Simulation summary

We ran HSE06+D3(BJ) on VMoS4 (Amm2) and found that its cell volume (Z = 2) is 194.6 Å³ and its volume per atom is 16.22 Å³.